PBEsol + spin-orbit coupling run on Hf2S (dihafnium sulfide) (space group P6_3/mmc, #194) finished: critical temperature for superconductivity with Coulomb parameter μ* = 0.10 = 0.14 K, critical temperature for superconductivity with Coulomb parameter μ* = 0.16 = 0.00 K
r²SCAN run on La2NiGa10 (space group I4/mmm, #139) finished: critical temperature for superconductivity with Coulomb parameter μ* = 0.10 = 0.00 K, critical temperature for superconductivity with Coulomb parameter μ* = 0.16 = 0.00 K